With r2SCAN, we obtain for the Ir2MoTi3 (131) surface (space group Cmmm) an E_vac − EF of 4.49 eV. Calculations on PbO (space group Cmce) with r2SCAN+rVV10 yield an electric field gradient (EFG) Vzz at lead nuclei of -44.5 ×10²¹ V/m², a η of the EFG at Pb of 0.19, an electric field gradient (EFG) Vzz at oxygen nuclei of 2.23 ×10²¹ V/m², a η of the EFG at O of 0.17, a magnitude of CQ(O) of 1.38 MHz and a highest O NQR frequency of 0.412 MHz. With LDA, we obtain for AuPt2Fe (space group P4/mmm) a density of states N(E) averaged over approximately EF ± 0.2 eV of 0.730 states/eV per atom, a Fermi-surface average of vF of 4.908 10⁵ m/s, a spin polarisation of the electronic states near the Fermi level of -24.45 % and a highest spin moment of any atom of 2.813 μB. Calculations on LaZnAl (space group Imma) with r2SCAN yield a real part ε1 of the complex permittivity for 633 nm light of -5.3 and a dielectric loss factor ε″ at 633 nm wavelength of 27.